We ran r2SCAN+U on Ca3MnFe2O8 (P21) and found that its me* is 7.10 m0.

When AgMg2GaSe4 (I-42m) is calculated with PET-OMat-S (machine-learned potential), the lowest zone-centre optic mode frequency (negative when imaginary) is 44.41 1/cm, the average κL at 300 K is 2.322 W/m·K, the lattice thermal conductivity perpendicular to the c axis at 300 K is 2.336 W/m·K, the c-axis lattice thermal conductivity at 300 K is 2.296 W/m·K and the lattice thermal conductivity (κxx + κyy + κzz)/3 at 300 K with one isotope per element is 2.357 W/m·K.

When Al4P2AsSb (R3m) (+1.5% (0001) biaxial strain) is calculated with PET-OMAD-S (machine-learned potential), the strain energy Es is 4.398 meV/atom and the average in-plane stress (tensile positive) is 2.017 GPa.

We ran r2SCAN+rVV10 on C15H12AgN3O3S (P-1) and found that its mh* at 20° from [011] is 8.7 m0, its hole eff. mass (12° from bc-plane normal) is 20 m0 and its hole effective mass at 15° from the b axis is 33 m0.

We ran r²SCAN on Fe2MnGa (Immm) (remark: metallic, and in good metals electrons carry most of the heat) and found that its bulk modulus divided by modulus of rigidity is 2.19, its longitudinal wave speed cL is 5.11 km s⁻¹, its transverse sound velocity is 2.72 km s⁻¹, its mean sound speed is 3.04 km s⁻¹, its θD is 387 K and its minimum lattice contribution to the thermal conductivity is 1.1 W/m·K.

We ran r2SCAN with HSE06 band edges on the point defect Nb_Ti in cubic Zn2Ti3O8 (remark: further charges may be stable) and found that its no. of unpaired electrons for defect charge +1 is 0.00 and its no. of unpaired electrons for defect charge 0 is 1.

In the lab, Mn3B7O13Cl (chambersite, Pca21) shows a size of the birefringence of 0.012 (single crystal, at 589 nm). In the lab, Mn3B7O13Cl (chambersite, orthorhombic, Pca21) shows a refractive index of 1.737 (at 589 nm). When Mn3B7O13Cl (F-43c) is calculated with HSE06, the clamped-ion dielectric permittivity ε(∞) is 3.06, the RI is 1.75, the birefringence Δn is 0.000, the normal-incidence reflectance below the band gap is 0.074 and the electronic polarizability αe is 22.3 Å³ per formula unit.

When SrCaY2Se4 (P2/m) is calculated with HSE06, the theoretical band gap is 0.00 eV.

When HfZr2Sb3 (Cmcm) is calculated with r²SCAN, the nearest-neighbour Hf–Sb distance is 2.83 Å and the nearest-neighbour Zr–Sb distance is 2.95 Å.

When Al on Zn's site in ZnSb2O6 (P42/mnm) is calculated with HSE06, the (0/+) donor level above the valence band is 2.74 eV and the (0/+) donor level below the conduction band is 0.03 eV.

We ran r²SCAN on TaCoRuIr (Pmmm) and found that its reflectance dip wavelength is 690 nm and its reflectivity at the dip is 56 %.

When CdAlAsS (R3m) is calculated with GGA-PBEsol (remark: doubtful), the static εr is 10.8.

When a chemically disordered alloy of Te1−xSx (x = 0.373) (P3121) is calculated with r2SCAN+rVV10, the enthalpy of mixing is 43.1 meV/atom, the Ω (regular solution model) is 0.184 eV per shared site, the D_calc is 4.88 g/cm^3 and the V/V_Vegard − 1 is 2.0 %.

When Hf2CN (R-3m) is calculated with r2SCAN+rVV10, the incompressibility is 269 GPa.

When Ba2SeH2 (I4/mmm) (-0.5% (100) biaxial strain) is calculated with WC, the strain energy Es is 0.386 meV/atom and the average in-plane stress (tensile positive) is -0.430 GPa.

When Ca4FeGa3O10 (P21/c) is calculated with HSE06, the theoretical band gap is 3.68 eV.